K4P2Se6·4H2O in Cmce, #64 by r2SCAN => atomic volume 18.6 Å³/atom
LaRh2Si2 in I4/mmm, #139 by r2SCAN => formation enthalpy -1.13 eV atom⁻¹
Y2PtCu3Ge4 in P-4m2 by r2SCAN => ε2^inter(0.5 eV) 62, ε2^inter(0.75 eV) 49, ε2^inter(1 eV) 31, ε2^inter(1.25 eV) 24, ε2^inter(1.5 eV) 20, ε2^inter(2 eV) 16
BaIn2Te4 in P4/nbm, #125 by WC => atomic volume 36.6 Å³/atom
NaLi2YSb2 in P-3m1, #164 by r2SCAN shifted to the HSE06 gap => computed energy difference ΔE (absorption onset minus band gap) 0.99 eV, E_onset (direct absorption, α = 10/μm) 1.69 eV, direct optical absorption coefficient α at λ = 589 nm 25 per μm, ideal solar cell efficiency for a 0.5 μm thick absorber with direct absorption only 3.4 %
NbCuP2 in Pnma, #62 by r2SCAN => ⟨V_Bader⟩(Nb) 12.7 Å³, ⟨V_Bader⟩(Cu) 11.2 Å³, ⟨V_Bader⟩(P) 17.0 Å³
NbW4 in R-3m, #166 by r2SCAN => modulus of elasticity in shear 133 GPa, E-modulus 347 GPa
InSeBr in P63mc, #186 by rev-vdW-DF2 => hole conductivity effective mass (directional harmonic mean) 0.693 m_e
AgMg2AlTe4 in I-42m, #121 by r2SCAN and r2SCAN+rVV10 (remark: signs depend on the cell's orientation) => Pockels tensor component r63 (electronic part) 2.02 pm/V, Pockels tensor component r41 (electronic part) 2.10 pm/V
SrCoNiGe2 in I-4m2, #119 by r2SCAN => plasma energy ħω_p 3.28 eV, RMS Fermi velocity 4.30 ×10⁵ m/s, ρ0 × λ 20.5 ×10⁻¹⁶ Ω m², plasma frequency along the direction where it is lowest 2.78 eV, Drude plasma energy (maximum over directions) 3.51 eV, resistivity × MFP along the best axis 18.0 ×10⁻¹⁶ Ω m²
Fe3CoSn8 in P422, #89 by vdW-DF-C09 (remark: not the ground state; doubtful: it includes the strain energy of another functional's geometry) => formation enthalpy 0.02 eV atom⁻¹
Li3NbO4 in I-43m, Pb substituting for Li, 1 in 12 by r2SCAN => energy of substitution 6.27 eV